First-principles data

ZrCl (R-3m) | r²SCAN+rVV10 | volume of the conventional unit cell (hexagonal axes, Z = 6): 271.0 Å³
LuRuZn4 (F-43m) | MS2 | volume of the conventional unit cell (Z = 4): 350.0 Å³
LaY$_{17}$Bi$_6$O$_{36}$ (No. 1) | r²SCANh | volume of the conventional unit cell (60 atoms): 934.8 Å³
orthorhombic Y₂CrTeO₈ (Cmmm, no. 65) | PBEsol | volume of the conventional unit cell: 302.3 Å³ | number of atoms in the cell: 24
PbSnO$_2$ (No. 160) | r²SCAN | volume of the conventional unit cell (hexagonal axes, 12 atoms): 218.8 Å³ | volume per atom: 18.24 Å³
C$_{12}$H$_6$Se$_6$ (No. 15) | rVV10 (remark: doubtful: two programs disagree under rVV10) | volume of the conventional unit cell (96 atoms): 1470 Å³
ScHfSi (No. 194) | PET-OMAD-S (machine-learned potential) | volume of the conventional unit cell (6 atoms): 107.8 Å³
ZrSiC$_2$ (No. 156) | PBEsol | volume of the conventional unit cell: 263.9 Å³ | number of atoms in the cell: 20